First-principles data

Crystal	Space group	experiment	Functional	Birefringence	Refractive index
Ba2SrTeO6	R-3	-	r²SCANh, of the electrons alone, at long wavelengths	0.011	1.872
tetrahedral LiFeO2	-	LiFeO2 (phase not stated): refractive index = 2.14 (at 589 nm)	HSE06, on the structure from r²SCAN+U, of the electrons alone, at long wavelengths	0.094	1.963